Simulation summary

chalcopyrite MgSiAs₂, (110) surface plane; the study of adsorption in HSE06+D4 (starting from r2SCAN's structures); O adsorption energy (HSE06+D4) 0.10 eV; S adsorption energy (HSE06+D4) -0.53 eV; HSE06-D4 adsorption energy of O relative to that of S 0.63 eV
MgCN2 (R-3m), (01-12) surface; the study of adsorption in HSE06+D4 (starting from r2SCAN's structures); O adsorption energy (HSE06+D4) 3.39 eV; S adsorption energy (HSE06+D4) 1.58 eV
Mg₂Cd₅Sb₂Te₄ (C2/c), (106) surface plane; the study of adsorption in HSE06+D4 (starting from r2SCAN+rVV10's structures); O adsorption energy (HSE06+D4) 0.97 eV; S adsorption energy (HSE06+D4) -0.38 eV; HSE06-D4 adsorption energy of O relative to that of S 1.35 eV
Cr2B (I4/mcm), (211) surface; the study of adsorption in HSE06+D4 (starting from r2SCAN's structures); O adsorption energy (HSE06+D4) -1.96 eV; N adsorption energy (HSE06+D4) -2.40 eV; HSE06-D4 adsorption energy of N relative to that of O -0.44 eV